Simulation summary

DFT (r2SCAN) run on Zr4CoP [P4/mcc] finished: ε_1 at 633 nm = -0.41, ε_2 at 633 nm = 21
r²SCAN+rVV10 run on monoclinic TaV2Se6 [C2/m, no. 12] finished: partial DOS of Ta 5d states at E_F per eV and Ta atom = 0.21, partial DOS of V 3d states at E_F per eV and V atom = 0.52, partial DOS of Se 4p states at E_F per eV and Se atom = 0.10
DFT-PBEsol run on Ba4Zr3PbO12 [Im-3m], +1.6% uniaxial strain along [111], other dimensions held finished: minimum optical phonon frequency ω_min at the Γ point (imaginary modes negative) = -33.06 1/cm
DFT (r2SCAN) run on tetragonal Hf5NbIn2 [I4/mmm, no. 139] finished: 400–700 nm absorption cross section per volume of a sphere in water in the small-particle limit = 14 μm²/μm³, 700–1350 nm absorption cross section per volume of a sphere in water in the small-particle limit = 4.9 μm²/μm³
hybrid DFT (HSE06) run on monoclinic Li3YBi2Se6 [C2/m, no. 12] finished: calculated band-gap energy = 2.24 eV
r²SCAN+rVV10 run on Ba5In2Bi5 [C2/m] finished: G-modulus = 14.2 GPa, elastic modulus = 36.9 GPa, Poisson's ratio = 0.30, density ρ = 6.95 g/cc, K = 29.9 GPa, A_U = 0.50
r²SCAN+rVV10 run on rhombohedral BiNi2Te3 [R-3m, no. 166] finished: hyperbolic bandwidth = 0.00 eV, interband ε_2 averaged over 800–2500 nm = 35
r²SCAN+rVV10 with HSE06 band edges run on 2H-MoS2 [P63/mmc, no. 194], Pb dopant on a Mo site finished: no. of unpaired electrons for defect charge -1 = 1, no. of unpaired electrons for defect charge -2 = 0.00
MACE-MPA-0 (machine-learned potential) run on rhombohedral YScIn2N4 [R3m, no. 160], (0001) plane strained biaxially by +3%, remaining dimensions unchanged finished: strain energy = 27.72 meV/atom, mean biaxial stress (tension positive) = 10.57 GPa
r²SCAN+U run on perovskite TlNiO3 finished: distance to the convex hull = 49 meV/atom, density ρ = 9.63 g/cc, ΔH_f (incl. SOC) = -0.867 eV/atom
r²SCAN+rVV10 with HSE06 band edges run on Mo2N(001) [I41/amd] on a C(111) [Fd-3m] substrate (remark: this method failed a lab check: a barrier's change between two metals on one substrate) finished: n-SBH = 4.43 eV, p-SBH = 0.88 eV
hybrid DFT (HSE06) run on tetragonal MgCoF4 [I41md, no. 109] finished: calculated band-gap energy = 5.19 eV
HSEsol+SOC run on tetragonal SnMg3O4 [P-4m2, no. 115] finished: calculated minimum direct energy gap = 0.438 eV
DFT (r2SCAN) run on tetragonal Sc2TiAl9 [P4/mmm, no. 123] finished: interband ε_2 averaged over 800–2500 nm = 25
DFT (r2SCAN) run on hexagonal LaYPd4In2 [P-6m2, no. 187] finished: partial DOS of La 5d states at E_F per eV and La atom = 0.68, partial DOS of La 4f states at E_F per eV and La atom = 0.075, partial DOS of Y 4d states at E_F per eV and Y atom = 0.59, partial DOS of Pd 4d states at E_F per eV and Pd atom = 0.17, partial DOS of In 5s states at E_F per eV and In atom = 0.043, partial DOS of In 5p states at E_F per eV and In atom = 0.73
DFT (r2SCAN) run on trigonal SrAl2C2 [P-3m1, no. 164] finished: bulk modulus B_0 = 122 GPa